DFT results

## Ba2CrTaS6 (R-3m)
DFT (r2SCAN) results
m$_{e}$* (DOS): 1.8 m₀
N$_{C}$ (300 K): 6.1e+19 cm⁻³
energy separation to the next conduction band of the same spin: 0.13 eV
effective mass of a hole (m*$_{h}$): 0.70 m₀
effective hole mass for density of states calculations: 0.71 m₀
effective DOS N$_{v}$ (T = 300 K): 1.5e+19 cm⁻³

## YB$_{3}$O$_{6}$ (No. 29)
DFT (r2SCAN) results
m$_{e}$* (DOS): 4.5 m₀
N$_{C}$ (300 K): 2.4e+20 cm⁻³
splitting between the lowest and second-lowest conduction bands: 0.00 eV
effective mass of a hole (m*$_{h}$): 5.0 m₀
effective hole mass for density of states calculations: 6.4 m₀
effective DOS N$_{v}$ (T = 300 K): 4.1e+20 cm⁻³

## Ag6Au2Se3S (C2)
DFT (r2SCAN) results
m$_{e}$* (DOS): 0.20 m₀
N$_{C}$ (300 K): 2.2e+18 cm⁻³
splitting between the lowest and second-lowest conduction bands: 0.47 eV
effective mass of a hole (m*$_{h}$): 0.94 m₀
effective hole mass for density of states calculations: 1.5 m₀
effective DOS N$_{v}$ (T = 300 K): 4.6e+19 cm⁻³

## Cs$_{2}$LiMnO$_{4}$ (No. 36)
r²SCAN+U results
m$_{e}$* (DOS): 12 m₀
N$_{C}$ (300 K): 1e+21 cm⁻³
energy separation to the next conduction band of the same spin: 0.03 eV
effective mass of a hole (m*$_{h}$): 7.3 m₀
effective hole mass for density of states calculations: 8.0 m₀
effective DOS N$_{v}$ (T = 300 K): 5.7e+20 cm⁻³

## TlPbO(AsO4) (C2/c)
DFT (r2SCAN) results
m$_{e}$* (DOS): 3.9 m₀
N$_{C}$ (300 K): 1.9e+20 cm⁻³
splitting between the lowest and second-lowest conduction bands: 1.76 eV
effective mass of a hole (m*$_{h}$): 3.2 m₀
effective hole mass for density of states calculations: 9.2 m₀
effective DOS N$_{v}$ (T = 300 K): 7e+20 cm⁻³

## Fr$_{2}$K$_{2}$OI$_{2}$ (No. 139)
r²SCAN+rVV10 results
m$_{e}$* (DOS): 0.32 m₀
N$_{C}$ (300 K): 4.5e+18 cm⁻³
splitting between the lowest and second-lowest conduction bands: 0.55 eV
effective mass of a hole (m*$_{h}$): 5.1 m₀
effective hole mass for density of states calculations: 6.2 m₀
effective DOS N$_{v}$ (T = 300 K): 3.9e+20 cm⁻³

## C16H12CoN6S2 (C2/c)
r²SCAN+rVV10 results
m$_{e}$* (DOS): 9.1 m₀
N$_{C}$ (300 K): 6.9e+20 cm⁻³
energy separation to the next conduction band of the same spin: 0.00 eV
opposite-spin CB edge relative to the overall CB minimum: 1.14 eV
effective mass of a hole (m*$_{h}$): 34 m₀
effective hole mass for density of states calculations: 7.7 m₀

## anti-Ruddlesden-Popper Ba$_{4}$Sb$_{2}$O
r²SCAN+rVV10 results
m$_{e}$* (DOS): 0.29 m₀
N$_{C}$ (300 K): 3.9e+18 cm⁻³
splitting between the lowest and second-lowest conduction bands: 0.43 eV
effective mass of a hole (m*$_{h}$): 0.37 m₀
effective hole mass for density of states calculations: 1.0 m₀
effective DOS N$_{v}$ (T = 300 K): 2.6e+19 cm⁻³

## RbPd$_{2}$Se$_{3}$ (No. 166)
r²SCAN+rVV10 results
m$_{e}$* (DOS): 0.75 m₀
N$_{C}$ (300 K): 1.6e+19 cm⁻³
splitting between the lowest and second-lowest conduction bands: 0.39 eV
effective mass of a hole (m*$_{h}$): 1.8 m₀
effective hole mass for density of states calculations: 6.5 m₀
effective DOS N$_{v}$ (T = 300 K): 4.1e+20 cm⁻³

## SiO$_{2}$ (No. 9)
DFT (r2SCAN) results
m$_{e}$* (DOS): 0.56 m₀
N$_{C}$ (300 K): 1e+19 cm⁻³
splitting between the lowest and second-lowest conduction bands: 2.19 eV
effective mass of a hole (m*$_{h}$): 3.3 m₀
effective hole mass for density of states calculations: 5.8 m₀
effective DOS N$_{v}$ (T = 300 K): 3.5e+20 cm⁻³

## LiSr$_{2}$LaTe$_{4}$ (No. 10)
r²SCAN+rVV10 results
m$_{e}$* (DOS): 0.67 m₀
N$_{C}$ (300 K): 1.4e+19 cm⁻³
splitting between the lowest and second-lowest conduction bands: 1.28 eV
effective mass of a hole (m*$_{h}$): 0.89 m₀
effective hole mass for density of states calculations: 1.2 m₀
effective DOS N$_{v}$ (T = 300 K): 3.5e+19 cm⁻³

## Ba$_{3}$PuTi$_{2}$O$_{9}$ (No. 164)
DFT (r2SCAN) results
m$_{e}$* (DOS): 8.2 m₀
N$_{C}$ (300 K): 5.9e+20 cm⁻³
energy separation to the next conduction band of the same spin: 0.24 eV
effective mass of a hole (m*$_{h}$): 17 m₀
effective hole mass for density of states calculations: 8.3 m₀
effective DOS N$_{v}$ (T = 300 K): 6e+20 cm⁻³